First-principles data

V2Ca3O7 [Cm] / r2SCAN+U / spontaneous polarization: 8.5 μC cm⁻²
Zn2GaSbO6 [R3] / r²SCAN / spontaneous polarization: 54.2 μC cm⁻² / upper bound on the polarization switching barrier: 15.9 meV/atom / polar double-well depth (upper bound): 14.7 meV/atom / upper limit on the intrinsic ferroelectric switching field E_sw: 13.0 MV/cm / energy of the nonpolar reference structure relative to the polar phase: 14.7 meV/atom